Calculated properties

Task: estimate the HSE06 result for FrAuSe2 in P4/mbm.
Answer: calculated smallest direct gap 2.00 eV, calculated energy gap including spin-orbit interaction 1.57 eV and calculated direct band gap with SOC 1.96 eV

Q: What does r2SCAN give for Mn(IO3)2 in P2_1?
A: The n(Mn 3d) per atom summed over filled states is 5.1, the centre of gravity of the occupied Mn 3d states with respect to the top of the valence band is -1.72 eV, the n(I 5p) per atom summed over filled states is 2.1, the centre of gravity of the occupied I 5p states with respect to the top of the valence band is -6.67 eV, the n(O 2p) per atom summed over filled states is 4.9 and the centre of gravity of the occupied O 2p states with respect to the top of the valence band is -4.10 eV.

Q: What does r2SCAN give for ordered Ga0.2Al0.8P in P2_1?
A: The crystallographic density Dx is 2.69 g/cm³, the formation energy ΔEcp relative to the most competing phases is 8 meV atom⁻¹ and the E_coh is 4.11 eV/atom.

Q: What does r2SCAN+rVV10 with HSE06 band edges give for an Er-on-Pd substitution in monoclinic PdSe2O5 in C2/c, #15 (equilibrated with the crystal's decomposition phases) (remark: further charges may be stable)?
A: The E_form (EF at midgap) is 1.80 eV.